First-principles data

## CaPuGe2O7 (C2)
r²SCAN results
calculated band gap: 1.30 eV

## TlInSe2 (thallium indium diselenide) (R-3m, #166), temperature: 300
r²SCAN+rVV10 results
largest eigenvalue of κ_lat (r2SCAN, phonon BTE, T = 300 K): 1.16 W m⁻¹ K⁻¹
directionally averaged lattice thermal conductivity κl at 300 K for a monoisotopic composition (Peierls–Boltzmann equation, r2SCAN): 1.05 W m⁻¹ K⁻¹
four-phonon contribution to the total scattering rate of heat-carrying phonons at 300 K (BTE, r2SCAN): 16.2 %
phonon mean free path at 50% cumulative lattice thermal conductivity at 300 K (BTE, r2SCAN): 3.2 nm
κL along a at 300 K (BTE, r2SCAN): 1.16 W m⁻¹ K⁻¹
lattice contribution to the thermal conductivity along b at 300 K (Boltzmann transport, r2SCAN meta-GGA): 1.16 W m⁻¹ K⁻¹

## Ag2CdGeS4 (Pna21, #33), Pb substituting for Ge (Pb_{Ge}), substitution level 1/4
HSE06 results
lattice constant a: 13.99 Å
lattice constant b: 8.176 Å
length of lattice vector c: 6.684 Å
average nearest-neighbor distance at the 4-coordinate dopant site: 2.492 Å
ΔV_atom/V_atom: 2.348 %

## Sr4Ca (C2/m, #12)
r²SCAN results
average QTAIM charge of Sr: 0.30 e
average QTAIM charge of Ca: -1.18 e

## La4FeGe (P-1)
r²SCAN results
distance to the convex hull: 118 meV atom⁻¹
cohesive energy per atom: 4.31 eV per atom
ρ_calc: 6.34 g/cc

## C6H12N2O4Pd (P-1, #2)
r²SCAN+rVV10 results
average electron effective mass: 12.00 m_0

## HfZr3Sb2 (P-4m2, #115)
r²SCAN results
L*: 77
CIE 1976 a* coordinate: 0.00
b* (CIELAB color): 1
C*ab: 1

## CuGa0.25Fe0.75S2 (I-42d), random alloy
r²SCAN results
ρ_calc: 4.27 g/cc
(V − V_Vegard)/V_Vegard: 0.3 %